Task: estimate the r²SCAN result for hexagonal LaCuSi (#194).
Answer: shear modulus 48 GPa and Young's modulus 121 GPa